Computed values

When PdRuSi₂ in P2₁/m is calculated with PBE, the unit cell volume (Z = 2) is 114.1 Å³.
When TlZn2I5 in C2 is calculated with SevenNet-l3i5 (machine-learned potential), the unit cell volume (Z = 2) is 731.5 Å³.
We ran PBE+D3(BJ) on simple cubic arsenic and found that its unit cell volume (1 atom) is 19.52 Å³.
When InRh₂SnSr in P4/nmm is calculated with r2SCAN, the unit cell volume is 221.7 Å³, the number of formula units Z is 2 and the volume per atom is 22.17 Å³.
When CGaTi₆ in R3̄ is calculated with MACE-MPA-0 (machine-learned potential), the unit cell volume (hexagonal axes) is 369.4 Å³ and the number of formula units Z is 3.
We ran r²SCAN+rVV10 on HRbTe₂V₂ in P4/mmm and found that its unit cell volume (6 atoms) is 139.3 Å³ and its volume per atom is 23.21 Å³.
When Au₄Ge₃Si₃ in P6̄m2 is calculated with PBEsol, the unit cell volume (10 atoms) is 191.0 Å³.
When Mg₂O₃Zn in Cmmm is calculated with MACE-MPA-0 (machine-learned potential), the unit cell volume (Z = 4) is 236.0 Å³.
When Zn2SeO in P-4m2 is calculated with PBEsol+U+D4, the unit cell volume (Z = 2) is 128.4 Å³.
When B2 RuTi is calculated with SevenNet-l3i5 (machine-learned potential), the unit cell volume is 29.34 Å³ and the number of formula units Z is 1.
We ran PET-MAD-S 1.6 (machine-learned potential) on Ba2ZrTiO6 in P4/mmm and found that its unit cell volume (10 atoms) is 138.2 Å³.
We ran PET-OMat-S (machine-learned potential) on nickel monoboride in Pnma and found that its unit cell volume is 64.36 Å³, its number of atoms in the cell is 8 and its volume per atom is 8.045 Å³.
When La₃RuSn in Pnma is calculated with r2SCAN, the unit cell volume is 639.2 Å³ and the number of atoms in the cell is 20.
When barium yttrium oxide in Fd3̄m is calculated with HSE06, the unit cell volume is 978.7 Å³ and the number of atoms in the cell is 56.
We ran PBEsol on AuCoSn₄ in P4/mmm and found that its unit cell volume is 131.0 Å³ and its number of formula units Z is 1.
When AlGa₂Sb₃ in P3m1 is calculated with PBE, the unit cell volume is 180.1 Å³ and the number of atoms in the cell is 6.
We ran PBEsol on CoGeTa in P4/nmm and found that its unit cell volume is 82.90 Å³, its number of atoms in the cell is 6 and its volume per atom is 13.82 Å³.
We ran HSE06 on CrH₆K₃ in Fm3̄m and found that its unit cell volume is 617.0 Å³ and its number of formula units Z is 4.
We ran MS2 on FeNiV₆ in Pm3̄ and found that its unit cell volume is 98.56 Å³, its number of formula units Z is 1 and its volume per atom is 12.32 Å³.
We ran PBEsol on Ba₂IrO₈RhSr₂ in Amm2 and found that its unit cell volume is 402.1 Å³ and its number of formula units Z is 2.
We ran r²SCAN+rVV10 on AuCuFe₂P₂ in P4mm and found that its unit cell volume is 76.44 Å³ and its number of atoms in the cell is 6.
We ran HSE06 on InNiPdSiSr in Pma2 and found that its unit cell volume (Z = 4) is 390.6 Å³ and its volume per atom is 19.53 Å³.
When BIn₃N₃P in P3m1 is calculated with HISS, the unit cell volume (8 atoms) is 115.2 Å³.
When NbP in Fm-3m is calculated with SCAN, the unit cell volume (8 atoms) is 130.6 Å³.
When hafnium(IV) telluride in P6₃mc is calculated with PBE+D3(BJ), the unit cell volume is 175.1 Å³ and the number of atoms in the cell is 6.
When Ni₂PdTi₂ in P4/mbm is calculated with EAM (force field), the unit cell volume is 149.0 Å³, the number of formula units Z is 2 and the volume per atom is 14.90 Å³.
We ran r2SCAN on K₃Si₈Sr in P6/mmm and found that its unit cell volume (Z = 1) is 289.9 Å³.
We ran MACE-MPA-0 (machine-learned potential) on UNCl in P4/nmm and found that its unit cell volume is 105.9 Å³ and its number of formula units Z is 2.
We ran r2SCAN on Ag₈InLa₄Mg₃ in Pm3̄m and found that its unit cell volume (Z = 1) is 377.8 Å³.
We ran PBEsol on Ba4Se3O in Pm-3m and found that its unit cell volume is 259.8 Å³ and its number of formula units Z is 1.
When nickel hexathiohypodiphosphate in C2/m is calculated with PBE+D3(BJ), the unit cell volume (20 atoms) is 352.8 Å³.
When HOSeY in P2₁/m is calculated with HSE06, the unit cell volume is 134.1 Å³ and the number of formula units Z is 2.